Computed values

Formula & Space group & Functional & Remark & Result \\
\hline
c-boron monophosphide & - & DFT (PBEsol) & - & volume of the conventional unit cell (8 atoms) 92.38 Å³ \\
KP$_5$ & Pmc2$_1$ & r²SCAN+rVV10 & - & volume of the unit cell (Z = 4) 574.6 Å³; volume per atom 23.94 Å³ \\
L11 NiCu & - & DFT (PBEsol) & - & cell volume (hexagonal axes) 64.52 Å³; number of atoms in the cell 6 \\
CaMn$_2$N$_2$ & P-3m1 & r²SCAN+rVV10 & - & volume of the conventional unit cell 62.40 Å³; number of formula units Z 1; volume per atom 12.48 Å³ \\
C$_{10}$H$_{22}$Cl$_4$Se$_2$Sn & C2/c & rVV10 & - & unit-cell volume 1784 Å³; number of atoms in the cell 156 \\
NdAgCl4 & P3 & r²SCAN+rVV10 & - & unit cell volume (18 atoms) 404.8 Å³ \\
SrAlGa & P-6m2 & PET-OMat-S (machine-learned potential) & - & conventional cell volume 81.35 Å³; number of atoms in the cell 3 \\
Al4GeC2 & P3 & r2SCAN meta-GGA & - & unit cell volume 888.3 Å³; number of atoms in the cell 63 \\
MoWN$_2$ & P-6m2 & DFT (PBEsol) & - & unit cell volume 45.93 Å³; number of formula units Z 1; volume per atom 11.48 Å³ \\
CsRbZn$_2$P$_2$ & P-3m1 & DFT (PBEsol) & - & volume of the unit cell (6 atoms) 158.4 Å³ \\
HfZrSnTe6 & P3m1 & r²SCAN+D3(BJ) & - & cell volume V (9 atoms) 284.0 Å³; volume per atom 31.55 Å³ \\
CaRuRhC2 & I-4m2 & r²SCAN+SOC & - & unit-cell volume (Z = 2) 140.4 Å³ \\
Mn$_3$CoNi$_2$ & Pmmm & MEAM (force field) & not the ground state & volume of the unit cell (Z = 1) 69.59 Å³ \\
AlGe2AsO8 & Cmmm & r2SCAN meta-GGA & - & cell volume 219.1 Å³; number of formula units Z 2; volume per atom 9.130 Å³ \\
Cu$_2$CrSiSe$_4$ & Pmn2$_1$ & DFT (PBEsol) & - & cell volume V 335.6 Å³; number of atoms in the cell 16; volume per atom 20.98 Å³ \\
IrCo$_7$ & Fm-3m & r2SCAN meta-GGA & - & cell volume V 368.5 Å³; number of formula units Z 4 \\
Al$_2$W$_5$ & R-3m & optB88-vdW & - & volume of the conventional unit cell (hexagonal axes) 332.3 Å³; number of formula units Z 3 \\
NaZnP & P63mc & BLYP & - & cell volume V (Z = 2) 144.4 Å³ \\
α′-calcium tetrahydroborate & I-42d & r2SCAN meta-GGA & - & unit cell volume 443.1 Å³; number of atoms in the cell 44 \\
delafossite silver chromium dioxide & R-3m & SevenNet-l3i5 (machine-learned potential) & - & unit-cell volume (hexagonal axes, 12 atoms) 151.8 Å³ \\
Ba$_4$ZrSn$_3$O$_{12}$ & Im-3m & SevenNet-0 (machine-learned potential) & - & volume of the conventional unit cell 594.3 Å³; number of atoms in the cell 40 \\
Li$_2$Pb & Cmcm & DFT (PBEsol) & - & unit-cell volume 238.9 Å³; number of formula units Z 4; volume per atom 19.91 Å³ \\
Ni$_6$MoO$_8$ & Fm-3m & r²SCAN+U & - & volume of the conventional unit cell (Z = 4) 599.4 Å³ \\
LiPaUO$_6$ & C2/m & r2SCAN meta-GGA & - & cell volume V 438.1 Å³; number of formula units Z 4 \\
Ni$_9$CdIn$_2$ & P-3m1 & MACE-MPA-0 (machine-learned potential) & - & cell volume (Z = 1) 156.7 Å³ \\
Ga$_2$S$_2$Te & I4$_1$md & r2SCAN meta-GGA & - & cell volume V (20 atoms) 521.3 Å³ \\
CsTlCdTiO$_4$ & I-4 & DFT-LDA & - & cell volume V 286.9 Å³; number of formula units Z 2 \\
lead disulfide & I4/mcm & LAK & - & unit-cell volume (Z = 4) 299.8 Å³ \\
Pd$_3$Ag$_3$Au$_2$ & Pmmm & r2SCAN meta-GGA & - & unit cell volume 130.9 Å³; number of formula units Z 1; volume per atom 16.36 Å³ \\
Ca2ZrO4 & I4/mmm & r2SCAN meta-GGA & - & unit cell volume 202.0 Å³; number of formula units Z 2; volume per atom 14.43 Å³ \\
HfVGe & P4/nmm & HSE12 & - & unit cell volume (Z = 2) 97.88 Å³ \\
Mg2HgO3 & C2/c & PET-OMat-S+D3(BJ) (machine-learned potential) & - & cell volume V 270.5 Å³; number of atoms in the cell 24; volume per atom 11.27 Å³ \\